When ordered Sn0.75Ge0.25O2 (Immm, no. 71) is calculated with r2SCAN, the mean Bader basin volume (Sn) is 9.8 Å³, the mean Bader basin volume (Ge) is 6.4 Å³ and the mean Bader basin volume (O) is 12.6 Å³.